Calculated properties

Zr2NiS4 (No. 8)
functional: PBEsol
formation energy: -1.46 eV atom⁻¹

Tl3Al2GaSe4Te2 (No. 8)
functional: PET-OMAD-S+D3(BJ) (machine-learned potential)
formation energy: -0.27 eV atom⁻¹

GaAl5As5Sb (P3m1)
functional: LDA
formation energy: -0.40 eV atom⁻¹

YHgTl (No. 164)
functional: r2SCAN
formation energy: -0.43 eV atom⁻¹